## rhombohedral silver bismuth diselenide (R-3m, no. 166)
r²SCAN results
Froehlich coupling parameter of the electron polaron: 0.520
electron polaron binding energy: 8.9 meV
effective mass of the electron polaron: 0.20 m_e
dimensionless Fröhlich hole–phonon coupling constant: 0.648
hole polaron stabilization energy: 11 meV
m* (hole polaron): 0.29 m_e

## Bi<sub>4</sub>Te<sub>3</sub>Se<sub>3</sub> (Cm, no. 8)
r2SCAN+rVV10 and r2SCAN results
Froehlich coupling parameter of the electron polaron: 0.365
electron polaron binding energy: 6.1 meV
effective mass of the electron polaron: 0.14 m_e
dimensionless Fröhlich hole–phonon coupling constant: 0.443
hole polaron stabilization energy: 7.5 meV
m* (hole polaron): 0.22 m_e

## Fe<sub>2</sub>AsP<sub>3</sub> (Pm, no. 6)
r²SCAN results
Froehlich coupling parameter of the electron polaron: 0.360
electron polaron binding energy: 19 meV
effective mass of the electron polaron: 1.3 m_e
effective longitudinal optical phonon frequency: 52 meV

## CuInAl4Se8 (C2)
r²SCAN results
Froehlich coupling parameter of the electron polaron: 0.517
electron polaron binding energy: 17 meV
effective mass of the electron polaron: 0.25 m_e
effective longitudinal optical phonon frequency: 32 meV

## ZnV<sub>2</sub>O<sub>6</sub> (zinc metavanadate) (Pbcn, no. 60)
r²SCAN results
Froehlich coupling parameter of the electron polaron: 3.53
electron polaron binding energy: 265 meV
effective longitudinal optical phonon frequency: 72 meV

## AlGeTe (R-3m)
r2SCAN+rVV10 and r2SCAN results
Froehlich coupling parameter of the electron polaron: 0.076
electron polaron binding energy: 2.7 meV
effective mass of the electron polaron: 0.090 m_e
dimensionless Fröhlich hole–phonon coupling constant: 0.169
hole polaron stabilization energy: 6.0 meV
m* (hole polaron): 0.32 m_e

## LiBa<sub>2</sub>ReN<sub>4</sub> (P2<sub>1</sub>/m, no. 11)
r²SCAN results
Froehlich coupling parameter of the electron polaron: 2.32
electron polaron binding energy: 92 meV
effective mass of the electron polaron: 1.2 m_e
dimensionless Fröhlich hole–phonon coupling constant: 5.41
hole polaron stabilization energy: 228 meV
effective longitudinal optical phonon frequency: 39 meV

## Pb2O3 (P21/c)
r²SCAN results
Froehlich coupling parameter of the electron polaron: 2.87
electron polaron binding energy: 134 meV
effective mass of the electron polaron: 3.6 m_e
dimensionless Fröhlich hole–phonon coupling constant: 3.15
hole polaron stabilization energy: 146 meV
m* (hole polaron): 4.4 m_e

## Ba2ScAlSe5 (Cmc21)
r2SCAN+rVV10 and r2SCAN results
Froehlich coupling parameter of the electron polaron: 1.86
electron polaron binding energy: 45 meV
effective mass of the electron polaron: 0.81 m_e
dimensionless Fröhlich hole–phonon coupling constant: 2.36
hole polaron stabilization energy: 58 meV
m* (hole polaron): 1.8 m_e

## K<sub>3</sub>GeO<sub>3</sub>(NH<sub>2</sub>) (P-1, no. 2)
r²SCAN results
Froehlich coupling parameter of the electron polaron: 2.89
electron polaron binding energy: 125 meV
effective mass of the electron polaron: 0.81 m_e
dimensionless Fröhlich hole–phonon coupling constant: 14.8
effective longitudinal optical phonon frequency: 41 meV

## LiGaAs<sub>2</sub>O<sub>7</sub> (C2, no. 5)
r²SCAN results
Froehlich coupling parameter of the electron polaron: 3.00
electron polaron binding energy: 139 meV
effective mass of the electron polaron: 0.73 m_e
dimensionless Fröhlich hole–phonon coupling constant: 10.5
effective longitudinal optical phonon frequency: 44 meV

## AgAlGeSe<sub>4</sub> (I-4, no. 82)
r2SCAN+rVV10 and r2SCAN results
Froehlich coupling parameter of the electron polaron: 0.583
electron polaron binding energy: 17 meV
effective mass of the electron polaron: 0.63 m_e
dimensionless Fröhlich hole–phonon coupling constant: 0.906
hole polaron stabilization energy: 27 meV
m* (hole polaron): 1.5 m_e